1. trigonal Mo2VTiSe4Te4 (P3m1, trigonal), m/n superlattice, m = 1, n = 1: DFT-LDA calculated band gap 0.00 eV